r²SCAN+U+rVV10 predicts that VTl₂Br₄F₂ [I4/mmm] has a mean Bader effective charge QB of Tl of 0.72 e, a mean Bader effective charge QB of V of 2.03 e, a mean Bader effective charge QB of Br of -0.55 e and a mean Bader effective charge QB of F of -0.63 e.

r2SCAN gives CuNb [P4/mmm] (remark: without LO-TO splitting) a highest optical phonon frequency at Γ of 237 cm^-1.

r2SCAN predicts that Al₂Rh₂CoFeTi₂ [P4̄m2] has a Rh 4d orbital occupancy per atom of 8.3, an EF-referenced center of mass of the occupied Rh 4d partial DOS of -3.72 eV, an Al 3p orbital occupancy per atom of 2.5 and an EF-referenced center of mass of the occupied Al 3p partial DOS of -3.68 eV.

r²SCAN+rVV10 gives Am₃NaI₈ [R3̄m] a mean Bader effective charge QB of Na of 0.86 e, a mean Bader effective charge QB of Am of 1.53 e and a mean Bader effective charge QB of I of -0.68 e.